Q: What does r2SCAN give for a dilute Al impurity in Mn2CoSn [No. 44] (remark: it replaces Sn)?
A: The heat of solution at saturation is -0.25 eV and the change of volume is -7.6 Å³ per solute atom.

Q: What does r2SCAN give for a dilute Si impurity in L10 MnPd (remark: it replaces Mn)?
A: The heat of solution at saturation is 0.86 eV and the change of volume is -1.6 Å³ per solute atom.

Task: estimate the r2SCAN result for a dilute Mn impurity in L12-ordered CoPt3 (remark: it replaces Co).
Answer: heat of solution at saturation 0.09 eV, change of volume 2.0 Å³ per solute atom and solute moment 4.1 μB